Computed values

[r²SCAN+rVV10] Rb4US5 (I4): mean Rb Bader volume = 28.7 Å^3, mean U Bader volume = 19.6 Å^3, mean S Bader volume = 36.6 Å^3
[DFT-PBEsol] CsAgHgSe₂ (I4̄m2, No. 119) (remark: doubtful: it relaxed to a cell whose proportions differ from the given one's by over 8%): cell volume per atom = 27.8 A^3/atom
[DFT-r2SCAN] Heusler LuPd₂In(111) slab, top layer In, then Pd: work function φ = 4.27 eV
[DFT-r2SCAN] ZnCdAl4O8 (F-43m), at 8 GPa: calculated energy band gap = 4.15 eV
[PET-MAD-S 1.6 (machine-learned potential)] ordered In₀.₆Ga₀.₂Al₀.₂As (R3m, No. 160): bulk modulus B0 = 60 GPa
[DFT-r2SCAN] Ag₃SnAs₇ (P2₁/m, No. 11): mean Ag Bader volume = 21.6 Å^3, mean Sn Bader volume = 22.6 Å^3, mean As Bader volume = 24.2 Å^3
[r²SCAN with HSE06 band edges] Mg₂HfO₄ (C2/m, No. 12), Mg self-interstitial (Mgᵢ): ZPL (h⁺ capture at q = +1) = 4.58 eV, relaxation energy for hole capture in charge state +1 = 1.00 eV, average phonon energy for hole capture in charge state +1 = 70 meV, lower bound on the electron–phonon coupling strength (Huang–Rhys S) for hole capture at defect charge +1 = 14.4, classical NMP hole-capture barrier (initial charge state +1) = 3.20 eV, photoluminescence peak energy for radiative recombination of a valence-band hole with the defect in charge state +1 = 3.58 eV
[DFT-HSE06] Na₂FeO₄ (Cmcm, No. 63): maximum absolute local magnetic moment on Fe (atomic-sphere integration) = 1.44 Bohr magnetons